V₂O₅ (P6₃/m) / r2SCAN+D4 / average surface energy of the equilibrium crystal shape 0.24 J/m^2 / relative area of the most exposed facet family in the Wulff construction 82 % / flatness of the Wulff polyhedron 1 / elongation of the Wulff shape 3.1 / Wadell sphericity of the Wulff polyhedron 0.79 / E_form (5 nm NP) -2.438 eV atom⁻¹
Pt₃Sb₂ (Ibam), (110)-oriented surface, 22.3 Å thick / r²SCAN / density of states within about 0.2 eV of the Fermi energy 0.331 states/eV per atom
Co₂VSi (Fm-3m), (111)-oriented surface, terminated by V over Co and, on the other side, terminated by Co over Si / r²SCAN / mean surface energy γ 2.65 J/m^2 / mean tensile surface stress τ (in-plane average) 2.6 N/m
Mg₂FeI₆ (C2/m) / HSE / computed minimum direct energy gap 3.34 eV / computed band gap including spin-orbit coupling 3.05 eV
Rh5Cd (P4/mmm), +2.4% uniaxial strain along [110], other dimensions held / PET-OMAD-S (machine-learned potential) / minimum optical phonon frequency ω_min at the Γ point (imaginary modes negative) 75.48 cm-1
Ni₃Cu₂Zn₂ (C2/m) / r²SCAN / unscreened Drude plasma energy 5.51 eV / lowest bare plasma energy over all polarisations 5.45 eV / lowest plasmon frequency 11.41 eV / −ε′/ε″ (633 nm) 0.46 / total solar absorptance of an opaque surface 33 % / fraction of daylight transmitted by a 10-nm-thick film 26 %
amorphous Si₀.₇₁P₀.₁₅Mg₀.₁₄O₁.₉₃₅ / r2SCAN+rVV10 (remark: a learned potential made the glass) / mass density (ρ) 2.42 g cm⁻³
AlB₃As₄ (R3m), 4 GPa / r²SCAN / minimum optical phonon frequency ω_min at the Γ point (imaginary modes negative) 73.63 cm-1
CaMnO₂ (Pmmn) / r2SCAN+U / average spin moment per Mn atom including induced moments 5 μB
Sc₃PdPt₂ (P4/mmm) / r²SCAN / density of electronic states at εF 0.56 per eV per atom
amorphous In₀.₆₈Zn₀.₃₂O₁.₃₄ / r2SCAN+rVV10 (remark: a learned potential made the glass) / mass density (ρ) 6.583 g cm⁻³ / Young's modulus 107.550 GPa / average number of nearest neighbors per cation 5.149 / average nearest-neighbor bond length 2.115 Å / formation energy per atom -1.710 eV atom⁻¹
PtI₂ (Cmce) / HSE / computed minimum direct energy gap 0.49 eV / computed band gap including spin-orbit coupling 0.43 eV
V0.25Mn0.75O2 (P42/mnm), random alloy / r2SCAN+U / V/N 9 Å³ per atom
NbO₂ (P2₁/c), (10-1)-oriented surface / r2SCAN+rVV10 / electron work function 4.7 eV
PbBiS₂Br (P2₁/m) / r2SCAN+rVV10 / electron band mass 0.35 m₀
BaFeCd2H8 (P-3m1) / r²SCAN / valence-band hole effective mass within the ab plane 6.9 m₀ / hole effective mass along c 6.5 m₀